First-principles data

tetragonal Pd2AuSn (space group P4/mmm, no. 123) by r2SCAN -> Debye temperature (elastic) 212.2 K
rhombohedral YIrH6 (space group R-3m, no. 166) by LDA -> Debye temperature (elastic) 452.6 K
monoclinic ordered In0.25Ga0.25Al0.5Sb0.75As0.25 (space group Cm, no. 8) by PET-OMat-S (machine-learned potential) -> Debye temperature (elastic) 254.5 K
orthorhombic Cs2AgTaSe4 (space group Fddd, no. 70) by PET-MAD-S 1.6 (machine-learned potential) -> Debye temperature (elastic) 129.6 K
monoclinic SnPbSi2O8 (space group P2/m, no. 10) by r2SCAN -> Debye temperature (elastic) 629.2 K
Zr4C3O (space group Cmmm) by PBEsol -> Debye temperature (elastic) 689.4 K
orthorhombic CaYCu2Ga (space group Imm2, no. 44) by PBEsol -> Debye temperature (elastic) 301.1 K
cubic Sr6N2BiSb (space group Fm-3m, no. 225) by LDA -> Debye temperature (elastic) 311.2 K